Computed values

Task: estimate the GFN1-xTB (tight binding) result for orthorhombic SnGeSi (Imm2, No. 44).
Answer: unit cell volume (12 atoms) 311.5 Å³

Q: What does PET-OMat-S (machine-learned potential) give for rhombohedral V5Al2C3 (R-3m, No. 166)?
A: The unit cell volume (hexagonal axes, 30 atoms) is 343.8 Å³.

Q: What does DFT-PBE give for trigonal Cd3BeS2Se2 (P3m1, No. 156)?
A: The unit cell volume (8 atoms) is 196.8 Å³ and the volume per atom is 24.60 Å³.

Q: What does DFT-PBE give for B2 TiZn (Pm-3m, No. 221)?
A: The unit cell volume (Z = 1) is 31.12 Å³.

Q: What does DFT-r2SCAN give for monoclinic Ca3Pt2Ga4 (C2/m, No. 12)?
A: The unit cell volume is 384.8 Å³, the number of formula units Z is 2 and the volume per atom is 21.38 Å³.

Q: What does PET-OMat-S (machine-learned potential) give for tetragonal TlSe (I4/mcm)?
A: The unit cell volume is 486.2 Å³ and the number of formula units Z is 8.

Task: estimate the DFT-r2SCAN result for orthorhombic MnFeB (Pnma, No. 62).
Answer: unit cell volume (12 atoms) 114.2 Å³ and volume per atom 9.520 Å³

Task: estimate the r2SCAN+rVV10 result for orthorhombic CsTbMgTe3 (Cmcm, No. 63).
Answer: unit cell volume (24 atoms) 895.0 Å³

Q: What does PET-OMat-S (machine-learned potential) give for monoclinic KInS (P21/m, No. 11)?
A: The unit cell volume is 194.1 Å³ and the number of formula units Z is 2.

Task: estimate the DFT-r2SCAN result for tetragonal DyNiSb2 (P4/nmm, No. 129).
Answer: unit cell volume (Z = 2) 176.7 Å³

Q: What does DFT-r2SCAN give for monoclinic Cd2B9N9 (P2/m, No. 10)?
A: The unit cell volume is 901.6 Å³ and the number of formula units Z is 4.

Task: estimate the rSCAN result for rutile titanium dioxide (P42/mnm, No. 136).
Answer: unit cell volume (6 atoms) 62.53 Å³

Task: estimate the MACE-MPA-0 (machine-learned potential) result for tetragonal Hf3NbO8 (P-4m2, No. 115).
Answer: unit cell volume 134.2 Å³ and number of atoms in the cell 12

Task: estimate the r2SCAN+SOC result for monoclinic InGa2AlN2Sb2 (Pm, No. 6).
Answer: unit cell volume 161.0 Å³ and number of formula units Z 1

Task: estimate the DFT-r2SCAN result for tetragonal Cs2CdI4 (cesium tetraiodocadmate) (I-42m, No. 121).
Answer: unit cell volume 710.9 Å³ and number of formula units Z 2

Q: What does DFT-PBEsol give for trigonal VNbCO (P3m1, No. 156)?
A: The unit cell volume (4 atoms) is 39.44 Å³.